Simulation summary

ZnIn2SiN4 [P-42m, tetragonal] by r2SCAN -> density 6.19 g/cm³, energy above competing phases 127 meV/atom, cohesive energy 4.17 eV/atom
TlAgGa2Cl8 [R-3, rhombohedral] by r²SCAN+rVV10 shifted to the HSE06 gap -> onset of direct absorption at 1 per μm 5.29 eV, calculated onset above band gap 0.44 eV, onset of direct absorption at 10 per μm 5.73 eV, direct absorption at 589 nm 0.00 per μm, efficiency of an ideal solar cell 0.5 μm thick by direct absorption 0.0 %
Sr2Mg3Pd4 [Cmce, orthorhombic] by r2SCAN -> colour CIELAB (L*) 80, colour CIELAB (a*) 1, colour CIELAB (b*) 7, colour CIELAB (C*) 7
BaYAgTe2Se [Cmcm, orthorhombic] by r²SCAN+rVV10 -> distance to the next valence band 0.03 eV
ordered Hf0.2Zr0.8S0.6Se1.4 [P3m1, trigonal] by rVV10 -> lowest optical phonon at the zone centre (negative if imaginary) 13.50 cm⁻¹
HgMn(SeCN)4 [I-4, tetragonal] by r2SCAN -> gap slope with pressure -183 meV/GPa, calculated gap slope with log volume 1.23 eV, calculated least direct gap slope with log volume 0.95 eV, log moment slope with log volume 0.01, hydrostatic bulk modulus 6.7 GPa
Y3Au2In4 [C2/m, monoclinic] by r2SCAN -> mean Bader basin volume (Y) 17.1 Å³, mean Bader basin volume (Au) 30.3 Å³, mean Bader basin volume (In) 26.1 Å³
rocksalt RbCl, on the r2SCAN+rVV10 structure by QSGW -> calculated band gap 9.6 eV; vs experimental value: band gap 8.2 eV (NaCl type)
La4As3S [Cmmm], gap: HSE06 by r²SCAN, with independent particles -> thickness for an optical density of 3 at 193 nm 49 nm, film's refractive index n at 193 nm 2.09, film's extinction coefficient k at 193 nm 2.13
C13H17BrClNO2 [P21] by r²SCAN+rVV10 -> field gradient Vzz (N) -8.11 ×10²¹ V/m², field gradient's asymmetry (N) 0.07, quadrupole coupling size (N) 4.01 MHz, highest NQR line (N) 3.08 MHz, field gradient Vzz (Br) 69.5 ×10²¹ V/m², field gradient's asymmetry (Br) 0.02
In0.59Al0.32Zn0.09O1.455 glass by r²SCAN+rVV10 (remark: a learned potential made the glass) -> density 5.69 g/cm³
ZnCoMn2O4 [I-42m, tetragonal] by r²SCAN+U, by a search for non-collinear orders -> net moment with spins free to turn 0.07 μB per formula unit
Ti8WGa2 [C2/m, monoclinic] by r2SCAN -> plasma frequency 1.53 eV, rms Fermi velocity 1.35 ×10⁵ m/s, resistivity times mean free path 30.6 ×10⁻¹⁶ Ω m², lowest plasma frequency 1.31 eV, highest plasma frequency 1.75 eV, resistivity times mean free path along best axis 24.2 ×10⁻¹⁶ Ω m²
RaCuO2 [Cmcm] by r2SCAN -> distance to the next valence band of its spin 0.19 eV
olivine NiPO4, at 600 K by r²SCAN+U -> frequency below which heat is carried in 100 nm grains (50%) 89 cm-1, frequency below which heat is carried in 100 nm grains (90%) 222 cm-1
scheelite-type LuVO4 [I41/a], Zr on Lu's site, in the growth that favours it most by r²SCAN with HSE06 band edges (remark: further charges may be stable) -> formation energy with Fermi level at valence band top (charge +1) -2.84 eV, formation energy with Fermi level at valence band top (charge 0) 0.49 eV
stannite-type CuZn2GaSe4 by r²SCAN with spin–orbit coupling (remark: The undoped crystal's own electrons and holes change the coefficient by 10 μV/K or more up to 10¹⁸ per cm³ at 900 K, and the second set's often at heavier doping and lower temperature too. Those values hang on the gap, and on giving electrons and holes the same relaxation time. r2SCAN usually makes a gap too narrow. HSE06 gives these bands a gap of 1.73 eV) -> undoped carriers of each sign (600 K) 1.1e+15 per cm³, undoped carriers of each sign (900 K) 6.2e+16 per cm³
Mn2Co3Zn [Cmmm, orthorhombic] by r2SCAN -> resistivity times mean free path along worst axis 13.9 ×10⁻¹⁶ Ω m², spin polarisation of current 59 %
Ru2CuAl6 [C2/m, monoclinic], C2/m order by PBEsol -> volume 16 Å³/atom
defect chalcopyrite ZnGa2Te4 [I-4, tetragonal] by HSE06 with spin–orbit coupling -> undoped conductivity over relaxation time (900 K) 0.00046 ×10¹⁸ per Ω m s
Sr6ZnAl [I4/mmm] by r2SCAN -> cohesive energy 2.06 eV/atom, density 3.01 g/cm³
Fm-3m AcH2(111)/Fm-3m NaBr(100) junction, coincidence cell 3 by r²SCAN+rVV10 (remark: this method failed a lab check: work of separation) -> work of separation 0.311 J/m²
Ca2Zn6Ga [P-3m1, trigonal], (0001)-oriented surface, terminated by half a plane of Ga over Ca by r2SCAN -> outer atoms move out from slab middle (Ga) -1.01 Å
P63/mmc RhTe(10-11) on Fmmm Cs2P3(001) by r²SCAN+rVV10 with HSE06 band edges (remark: this method failed a lab check: a barrier's change between two metals on one substrate) -> electron barrier 1.33 eV, hole barrier 0.06 eV